α-AgCuPO4; DFT-HSE06; high-frequency dielectric constant ε∞ 3.51; RI 1.87; Δn 0.100; reflectance R (hν < Eg) 0.092; electronic polarizability volume 8.90 Å³ per formula unit
CsGaSb3As (#62), temperature: 300; r²SCAN+rVV10; lattice thermal conductivity along the most conductive direction at 300 K (BTE, r2SCAN) 3.76 W/(m·K); average lattice thermal conductivity κL at 300 K without isotope scattering (Boltzmann transport equation, r2SCAN) 1.87 W/(m·K); Γ_4ph/Γ_total of heat-carrying phonons at 300 K (r2SCAN, BTE) 12.9 %; Λ at κ_cum/κL = 0.5 (r2SCAN phonon BTE, 300 K) 17.4 nm; aa component of the lattice thermal conductivity tensor at 300 K (BTE with r2SCAN force constants) 0.89 W/(m·K); lattice thermal cond. κ_latt ∥ b (T = 300 K, r2SCAN, Boltzmann eq.) 3.76 W/(m·K)
SmGdV2O8 (#119); DFT-r2SCAN; mean atoms-in-molecules (AIM) basin volume for Sm 14.7 Å³; mean atoms-in-molecules (AIM) basin volume for Gd 14.0 Å³; mean atoms-in-molecules (AIM) basin volume for V 7.5 Å³; mean atoms-in-molecules (AIM) basin volume for O 15.4 Å³
C14 Laves phase TaCo2, calculated at 300 K; DFT-r2SCAN; third-order anharmonic force in classically sampled thermal configurations as a percent of the harmonic force 12; four-phonon scattering as a percentage of all scattering of heat-carrying phonons 8; wave-like tunneling share of κL in percent 3
Dy3CuSnS7 (#173); DFT-HSE06 (remark: 4f levels left out); theoretical minimum vertical gap between the valence and conduction bands 2.53 eV; theoretical band-gap energy (incl. SOC) 2.51 eV; theoretical lowest direct energy gap with spin–orbit effects 2.51 eV
Mn3Ir4Ga (Pmmm); r²SCAN + spin-orbit coupling; magnetocrystalline anisotropy K 4.85 MJ/m³; E_MCA 1.1 meV per magnetic atom
Mg2HgZn2Se5 (I-4m2), (001) surface; DFT-r2SCAN; surface ionization energy 6.12 eV
Ti4Co2Ga5 (#10); DFT-r2SCAN; electronic DOS at the Fermi energy 0.37 per eV per atom
Al2SbAs (#122); r²SCAN+rVV10; magnetic moment 0.00 μ_B/atom
MoRhPdPt (#99); DFT-r2SCAN; real part of the relative permittivity at 633 nm -13; absorptive part ε2 of the complex permittivity for 633 nm light 37
hexagonal cesium magnesium chloride (#194), (30-31) facet; DFT-r2SCAN; E_surf 0.22 J/m2
Sr2CaBi2 (#72); r²SCAN+rVV10; EFG tensor eigenvalue Vzz for Sr -4.11 ×10²¹ V/m²; Sr-site field-gradient asymmetry parameter 0.51; magnitude of e²qQ/h at the Sr site 30.3 MHz; maximum strontium nuclear quadrupole resonance (NQR) frequency 4.95 MHz; EFG tensor eigenvalue Vzz for Ca 1.89 ×10²¹ V/m²; Ca-site field-gradient asymmetry parameter 0.82
Ta2Ti3C2N3 (#156); MACE-MPA-0 (machine-learned potential); enthalpy of formation -0.91 eV atom⁻¹
CsCl-type cesium bromide; DFT-PBEsol; stiffness matrix element C33 31.2 GPa; stiffness matrix element C44 8.4 GPa; stiffness matrix element C66 8.4 GPa; vs measured: C44 7.6 GPa (CsCl type, single crystal, 286 K)
AgCoTe2 (#166); r²SCAN+rVV10; free-carrier plasma energy without interband screening 2.29 eV; lowest principal unscreened plasma frequency 1.92 eV; lowest-energy plasmon 0.64 eV; transparency bandwidth above the plasmon resonance 0.12 eV; opaque-surface solar absorptance α_sol 60 %; daylight transmission at 10 nm thickness 35 %
zinc orthotitanate (#95), substitutional aluminum on the titanium site (AlTi), growth conditions giving the lowest defect formation energy; r²SCAN with HSE06 band edges; ΔEf(q = +1) with the Fermi energy at the VBM 1.04 eV; ΔEf(q = -1) with the Fermi energy at the VBM 2.45 eV
BaLa2TiN4 (Cmcm); DFT-r2SCAN; effective electron mass in the a direction 0.42 m_e; effective electron mass in the b direction 0.59 m_e; c-axis electron effective mass 0.72 m_e
Sc6CoBi2 (P-62m); DFT-r2SCAN (remark: metallic, and in good metals electrons carry most of the heat); Pugh's ductility index (B/G) 1.68; longitudinal acoustic velocity 4.63 km/s; shear-wave speed cs 2.67 km/s; vm 2.96 km/s; θD 311 K; minimum phonon thermal conductivity 0.69 W/(m·K)
Sc2Pt4InAl (#164); DFT-r2SCAN; reflectance at a wavelength of 450 nm 47 %; reflectance at a wavelength of 550 nm 42 %; reflectance at a wavelength of 633 nm 49 %; reflectance at a wavelength of 650 nm 51 %
Sr2Ca3Pd2 (#12); DFT-r2SCAN; bulk elastic modulus 25 GPa
CdAl4P4Se (R3m), electrons; r²SCAN + spin-orbit coupling; thermopower S with 1e+18 carriers/cm³ at 600 K -566 uV/K; thermopower S with 1e+19 carriers/cm³ at 600 K -369 uV/K; thermopower S with 1e+20 carriers/cm³ at 600 K -182 uV/K; thermopower S with 1e+21 carriers/cm³ at 600 K -44 uV/K
Rb2NaMg2H7 (#139); DFT-r2SCAN; energy above the convex hull 29 meV per atom; E_coh per atom 2.16 eV atom⁻¹; crystallographic density Dx 2.35 g/cm^3
Li7P3S11 (P-1); DFT-r2SCAN; pressure derivative of the band gap -56.9 meV/GPa; theoretical volume deformation potential of the band gap aV 1.38 eV; theoretical volume deformation potential of the minimum direct band gap 1.34 eV; bulk modulus (K) 24.3 GPa
Pd6Au5Ag (#10); TM (remark: doubtful: the average over energy may be far from the value at the Fermi level itself, and can even change the other way); DOS near EF (about ±0.4 eV) 0.785 states/eV per atom